{"compound": "zinc-blende InP", "space_group": "F-43m", "system": "P vacancy", "method": "HSE06", "(3+/+) charge transition level above the VBM [eV]": 0.29, "(3+/+) charge transition level below the CBM [eV]": 1.06, "(+/−) charge transition level above the VBM [eV]": 1.08, "(+/−) charge transition level below the CBM [eV]": 0.27}
{"compound": "AgInP2Se6", "space_group": "P-31c, trigonal", "system": "indium vacancy", "method": "HSE06", "(0/−) charge transition level above the VBM [eV]": 0.46, "(0/−) charge transition level below the CBM [eV]": 0.99, "(−/2−) charge transition level above the VBM [eV]": 0.85, "(−/2−) charge transition level below the CBM [eV]": 0.59, "(2−/3−) charge transition level above the VBM [eV]": 1.30, "(2−/3−) charge transition level below the CBM [eV]": 0.15}